Calculated properties

Compound & Space group & Method & Remark & Result \\
\hline
Bi1 Rb1 S4 Si1 & P2$_1$/c, #14 & r²SCAN+rVV10 & - & conventional cell volume 733.6 Å³; number of atoms in the cell 28; volume per atom 26.20 Å³ \\
3R-WS$_2$ & R3m, #160 & GFN1-xTB (tight binding) & doubtful: it relaxed to a cell whose proportions differ from the given one's by over 8% & conventional cell volume (hexagonal axes) 152.5 Å³; number of formula units Z 3 \\
zinc blende InSb & F$\bar{4}$3m, #216 & GGA-PBEsol & - & conventional cell volume 274.3 Å³; number of formula units Z 4 \\
YScS3 & Pnma & r²SCAN+rVV10 & - & conventional cell volume (20 atoms) 424.6 Å³; volume per atom 21.23 Å³ \\
In1 Ni1 Rh1 Sc1 & F$\bar{4}$3m, #216 & GGA-PBEsol & - & conventional cell volume (Z = 4) 249.0 Å³; volume per atom 15.56 Å³ \\
Ga6 Nb1 Ta1 & Cmme, #67 & MACE-MPA-0 (machine-learned potential) & - & conventional cell volume 502.5 Å³; number of formula units Z 4 \\
C1 Si1 & Pbca, #61 & r²SCAN & - & conventional cell volume (32 atoms) 337.0 Å³ \\
As6 Os7 Ru2 & R3, #146 & r²SCAN & - & conventional cell volume (hexagonal axes, Z = 3) 695.0 Å³; volume per atom 15.44 Å³ \\
Cl1 I1 O4 Sb2 Sn2 & Amm2, #38 & MACE-MPA-0 (machine-learned potential) & - & conventional cell volume 418.6 Å³; number of formula units Z 2 \\
ScGeSe3 & Cmc21 & r²SCAN+D4 & - & conventional cell volume (20 atoms) 482.2 Å³ \\
Ba3 In2 O5 Te1 & P4/mmm, #123 & HSE & - & conventional cell volume (11 atoms) 216.8 Å³ \\
Ag3 Br2 I1 & P$\bar{3}$m1, #164 & r²SCAN & - & conventional cell volume (6 atoms) 154.2 Å³ \\
Fe2 Pb3 Sn1 & Fmm2, #42 & SevenNet-l3i5 (machine-learned potential) & - & conventional cell volume 517.6 Å³; number of formula units Z 4 \\
PdPt3 & R-3m & GGA-PBEsol & - & conventional cell volume (hexagonal axes, Z = 3) 178.5 Å³; volume per atom 14.87 Å³ \\
Ba3Bi2TeO9 & P-3c1 & MS2 & - & conventional cell volume 492.3 Å³; number of formula units Z 2; volume per atom 16.41 Å³ \\
In3 Pt2 Y2 & C2/m, #12 & GGA-PBEsol & - & conventional cell volume (Z = 2) 302.1 Å³ \\
Al2 Ca1 Rh2 & P4/mbm, #127 & r²SCAN & - & conventional cell volume 161.4 Å³; number of formula units Z 2 \\
ThSnSe3 & Pnma & r²SCAN+rVV10 & - & conventional cell volume 562.6 Å³; number of formula units Z 4 \\
Ge1 Se3 Te3 Y8 & R$\bar{3}$m, #166 & r²SCAN+rVV10 & - & conventional cell volume (hexagonal axes, Z = 3) 1239 Å³ \\
Br5 Cl1 Ir1 Rb2 & I4mm, #107 & PET-OMat-S (machine-learned potential) & - & conventional cell volume (18 atoms) 599.0 Å³ \\
P1 V1 & I4$_1$md, #109 & TPSS & - & conventional cell volume (8 atoms) 105.1 Å³ \\
Ag4 Ba1 S4 Se4 Sn2 Sr1 & P2, #3 & PET-OMAD-S (machine-learned potential) & - & conventional cell volume (16 atoms) 400.3 Å³ \\
ZnPb3S3Se & Amm2 & SevenNet-0 (machine-learned potential) & - & conventional cell volume 412.5 Å³; number of formula units Z 2 \\
B1 ZnO & - & optB88-vdW & - & conventional cell volume (8 atoms) 80.03 Å³ \\
EuGe2-type CaSi2 & P-3m1 & r²SCAN+rVV10 & - & conventional cell volume (Z = 1) 63.66 Å³; volume per atom 21.22 Å³ \\
Y3TaN4 & Cmmm & r²SCAN+rVV10 & - & conventional cell volume (Z = 2) 210.6 Å³; volume per atom 13.16 Å³ \\
ordered Ge$_{2.5}$Si$_{0.5}$N$_4$ & Pm, #6 & GGA-PBE & - & conventional cell volume (14 atoms) 172.6 Å³ \\
Ca2 Mg1 S3 & P$\bar{3}$m1, #164 & BLYP & - & conventional cell volume 133.4 Å³; number of atoms in the cell 6 \\
B4 Sc1 Y1 & Pmmm, #47 & MACE-MPA-0 (machine-learned potential) & - & conventional cell volume 65.59 Å³; number of atoms in the cell 6 \\
Ni1 Pd2 Ru1 Si4 & Pm, #6 & GGA-PBEsol & - & conventional cell volume (8 atoms) 108.1 Å³; volume per atom 13.51 Å³ \\
Bi1 O8 V2 Y1 & I$\bar{4}$m2, #119 & GGA-PBEsol & - & conventional cell volume (24 atoms) 328.5 Å³ \\
ordered PtSe$_{0.5}$S$_{0.5}$ & P4$_2$/mcm, #132 & r²SCAN+rVV10 & - & conventional cell volume (8 atoms) 159.0 Å³; volume per atom 19.87 Å³ \\